Simulation summary

Compound  Symmetry  System  Method  Result
CoFe3V2(PO4)6  P1  -  r2SCAN+U  shear modulus 41.0 GPa; Young's modulus 113 GPa; Poisson ratio 0.38; density 3.51 g/cm³; hydrostatic bulk modulus 154 GPa; universal anisotropy index 1.8
nickel platinum antimonide (Ni12PtSb3)  P4/mmm  -  r2SCAN + spin-orbit coupling  orbital moments (spins along c, Pt) 0.115 μB; orbital moments (spins along a, Pt) 0.116 μB
Mg3ZnO4  P-43m  (210) surface, ending in Zn (out of MgZn) over half a plane of O, half a plane of Mg and 2 O, from the bulk band edges  r²SCAN  surface ionization energy 5.8 eV
niobium aluminum carbide (Nb3AlC2)  P63/mmc  Al/Nb site exchange, charge: 0  r²SCAN  energy to exchange two nearby atoms 3.25 eV